DFT results

We ran r2SCAN+rVV10 on Sr3CaPa2P6 (C2/m, no. 12) and found that its electron effective mass along a direction 2° from [101] is 0.50 m_e, its b-axis electron effective mass is 0.66 m_e and its electron effective mass along a direction 2° from [10−1] is 1.4 m_e.